LiBSe2 (space group P3m1) / DFT-LDA / cell volume 68.76 Å³ / number of atoms in the cell 4
Mg2V2O7 (space group C2/m) / r²SCAN / cell volume 264.9 Å³ / number of atoms in the cell 22
erlichmanite (osmium disulfide) / GGA-PBE / unit cell volume 181.0 Å³ / number of atoms in the cell 12
Co2CuAl4 (space group I4/mmm) / DFT-LDA / cell volume V (Z = 2) 182.4 Å³ / volume per atom 13.03 Å³
CdSb4Te7 (space group P-3m1) / HSE06+D3 / volume of the conventional unit cell (Z = 1) 356.9 Å³
CuFe2S3 (space group Pnma) / r²SCAN / unit cell volume (Z = 4) 366.0 Å³ / volume per atom 15.25 Å³
Si4C3Ge (space group P-43m) / r²SCAN / cell volume 101.2 Å³ / number of formula units Z 1 / volume per atom 12.65 Å³
SbAlPAs (space group P3m1) / PET-MAD-S 1.6+D3(BJ) (machine-learned potential) / cell volume 109.8 Å³ / number of atoms in the cell 4 / volume per atom 27.46 Å³
BaSrZnIn (space group F-43m) / r²SCAN / conventional cell volume 548.6 Å³ / number of atoms in the cell 16
Ti2Co2Ag (space group P4/mbm) / GGA-PBEsol / unit cell volume (Z = 2) 134.9 Å³
KO3Br (space group R3m) / GGA-PBEsol / unit cell volume (hexagonal axes, Z = 3) 249.4 Å³
Ti3Sn2O10 (space group P42/mnm) / r2SCAN+rVV10 / cell volume V (Z = 2) 330.6 Å³